DFT results

According to AM05, Sr$_{2}$Ni$_{3}$AuZn$_{4}$ (space group Amm2, orthorhombic) (remark: doubtful) has a SrAu$_{2}$Zn$_{2}$–SrNi$_{2}$Zn$_{2}$ mixing energy (I4/mmm endmembers as reference) of -2.761 meV/atom.